DFT results

- Ca₂InN (calcium indium nitride) (Cmcm): r²SCAN + SOC (remark: The undoped crystal's own electrons and holes change the coefficient by 10 μV/K or more up to 10²¹ per cm³ at 300 K, up to 10²¹ at 600 K and up to 10²¹ at 900 K, and the second set's often at heavier doping and lower temperature too. Those values hang on the overlap, and on giving electrons and holes the same relaxation time. r2SCAN can close a real gap. HSE06 gives these bands no gap) a-axis electrical conductivity per relaxation time σ/τ of the undoped material at 300 K 300 ×10¹⁸ per Ω m s, a-axis electrical conductivity per relaxation time σ/τ of the undoped material at 600 K 290 ×10¹⁸ per Ω m s, a-axis electrical conductivity per relaxation time σ/τ of the undoped material at 900 K 280 ×10¹⁸ per Ω m s, σb/τ (undoped, 300 K) 5.7 ×10¹⁸ per Ω m s, σb/τ (undoped, 600 K) 5.7 ×10¹⁸ per Ω m s, σb/τ (undoped, 900 K) 5.9 ×10¹⁸ per Ω m s
- Ba8Bi4O17 (P1): r²SCAN + SOC (remark: The undoped crystal's own electrons and holes change the coefficient by 10 μV/K or more up to 10¹⁸ per cm³ at 900 K, and the second set's often at heavier doping and lower temperature too. Those values hang on the gap, and on giving electrons and holes the same relaxation time. r2SCAN usually makes a gap too narrow. HSE06 gives these bands a gap of 1.60 eV) electrical conductivity per relaxation time σ/τ of the undoped material in its most conductive direction at 600 K 0.00019 ×10¹⁸ per Ω m s, electrical conductivity per relaxation time σ/τ of the undoped material in its most conductive direction at 900 K 0.011 ×10¹⁸ per Ω m s, second-highest principal conductivity over scattering time at 600 K without doping 0.00018 ×10¹⁸ per Ω m s, second-highest principal conductivity over scattering time at 900 K without doping 0.011 ×10¹⁸ per Ω m s, σ/τ (no doping, third principal direction, T = 600 K) 3.4e-07 ×10¹⁸ per Ω m s, σ/τ (no doping, third principal direction, T = 900 K) 1.9e-05 ×10¹⁸ per Ω m s
- LaAsS (Pnma): HSE06 + SOC a-axis electrical conductivity per relaxation time σ/τ of the undoped material at 300 K 0.015 ×10¹⁸ per Ω m s, a-axis electrical conductivity per relaxation time σ/τ of the undoped material at 600 K 0.084 ×10¹⁸ per Ω m s, a-axis electrical conductivity per relaxation time σ/τ of the undoped material at 900 K 0.21 ×10¹⁸ per Ω m s, σb/τ (undoped, 300 K) 2.0 ×10¹⁸ per Ω m s, σb/τ (undoped, 600 K) 9.2 ×10¹⁸ per Ω m s, σb/τ (undoped, 900 K) 17 ×10¹⁸ per Ω m s
- BaCa₂Te₃ (barium calcium telluride) (P-3m1): r²SCAN + SOC a-axis electrical conductivity per relaxation time σ/τ of the undoped material at 900 K 0.00059 ×10¹⁸ per Ω m s, c-axis electrical conductivity per relaxation time σ/τ of the undoped material at 900 K 0.00057 ×10¹⁸ per Ω m s
- Ca₂Sb (calcium antimonide) (I4/mmm): HSE06 + SOC relaxation-time-normalized electrical conductivity of the undoped crystal at 300 K 0.00097 ×10¹⁸ per Ω m s, relaxation-time-normalized electrical conductivity of the undoped crystal at 600 K 0.16 ×10¹⁸ per Ω m s, relaxation-time-normalized electrical conductivity of the undoped crystal at 900 K 1.1 ×10¹⁸ per Ω m s